Calculated properties

crystal; symmetry; functional; result
TiGe2; I4/mmm; r2SCAN; "volume of the unit cell (6 atoms) 96.37 Å³; volume per atom 16.06 Å³"
CdSe; Cmc2₁; PBEsol; "conventional cell volume (Z = 4) 226.0 Å³; volume per atom 28.25 Å³"
AgNb₃; Pm3̄n; r2SCAN-L; "volume of the unit cell 143.7 Å³; number of atoms in the cell 8"
In₂ZnAg₂S₅; P3m1; optB88-vdW; "unit-cell volume 515.6 Å³; number of formula units Z 2; volume per atom 25.78 Å³"
Ta₂O₅; I4/mmm; PET-OMat-S (machine-learned potential); conventional cell volume (112 atoms) 1633 Å³
PtAuSe2; P2/m; r2SCAN; "unit cell volume (8 atoms) 179.4 Å³; volume per atom 22.43 Å³"
Sc5SiS5; C2/m; r2SCAN+D3(BJ); "unit-cell volume 427.1 Å³; number of atoms in the cell 22; volume per atom 19.41 Å³"
delafossite CrAgO₂; -; r2SCAN+rVV10; "unit cell volume (hexagonal axes) 141.0 Å³; number of formula units Z 3"